DFT results

Nb3Te2Se2 [P63/m], random alloy by r2SCAN+rVV10 → average nearest-neighbor distance d(Nb–Te) 2.83 angstrom, average nearest-neighbor distance d(Nb–Se) 2.70 angstrom